Within LDA, Na6SbBi in P-6m2 is found to have a cell volume of 225.0 Å³, a number of formula units Z of 1 and a volume per atom of 28.13 Å³. Within BEEF-vdW, Zn2Hg3S2Te3 in Cm is found to have a unit cell volume of 606.8 Å³, a number of formula units Z of 2 and a volume per atom of 30.34 Å³. AgAlSi2S6 in P42/m was studied in PBE, where its volume of the conventional unit cell equals 493.2 Å³ and its number of atoms in the cell equals 20. Within PBEsol, ScZnAlO4 in R3m is found to have a unit cell volume (hexagonal axes, Z = 3) of 226.0 Å³ and a volume per atom of 10.76 Å³. InGa4AlP6 in Pmm2 was studied in GFN1-xTB (tight binding), where its cell volume V (12 atoms) equals 272.3 Å³. Within SevenNet-0 (machine-learned potential), Pb3Sn3STe5 in Pmmm is found to have a cell volume V (12 atoms) of 395.2 Å³. Within HSE06, Ni2AlIn in Pmma is found to have a cell volume of 370.3 Å³, a number of formula units Z of 6 and a volume per atom of 15.43 Å³. SrPbSe2 in R-3m was studied in r2SCAN+rVV10, where its conventional cell volume (hexagonal axes) equals 358.3 Å³ and its number of atoms in the cell equals 12.